1. YCuO3 (space group Pbcm), Cu and Y on each other's sites, charge: 0: r2SCAN meta-GGA (remark: ends as another defect, in which an exchanged atom lies far from the site that it was given) formation energy of a close antisite pair 3.01 eV
2. ZnAlPS (space group R3m), Al–Zn exchange defect, charge: 0: r2SCAN meta-GGA formation energy of a close antisite pair 0.54 eV
3. InHf3N2 (space group P63/mmc), Hf and In on each other's sites, charge: 0: r2SCAN meta-GGA formation energy of a close antisite pair 2.90 eV
4. alpha-quartz GeO₂, Ge–O exchange defect, charge: 0: r2SCAN meta-GGA (remark: ends as another defect, in which an exchanged atom lies far from the site that it was given) formation energy of a close antisite pair 11.95 eV
5. K₄HgAs₂ (space group R-3m), As–Hg exchange defect, charge: 0: r²SCAN+rVV10 formation energy of a close antisite pair 0.98 eV